AlTi(BO3)2 in P2/c by r²SCAN+U, quasi-harmonic to first order -> average linear thermal expansion coefficient at 300 K (r2SCAN+U) 5.7 ×10⁻⁶ K⁻¹, mean linear thermal expansion coefficient from 300 to 1000 K calculated with r2SCAN+U 7.4 ×10⁻⁶ K⁻¹, mode-averaged Gruneisen parameter ⟨γ⟩ at T = 300 K calculated with r²SCAN+U 1.18, αK_T at 300 K from r²SCAN+U 3.32 MPa/K